DFT results

With diffusion Monte Carlo on cohesion (with LDA's fixed nodes, against r²SCAN), we obtain for monoclinic YAM a DMC correction to the cohesive energy of -0.01 eV per atom.
Calculations on ScY3O6 (space group R3) with diffusion Monte Carlo on cohesion (with LDA's fixed nodes, against r²SCAN) yield a DMC correction to the cohesive energy of 0.06 eV per atom.
Calculations on monoclinic scandium oxyfluoride with diffusion Monte Carlo on cohesion (with LDA's fixed nodes, against r²SCAN) yield a DMC correction to the cohesive energy of -0.12 eV per atom.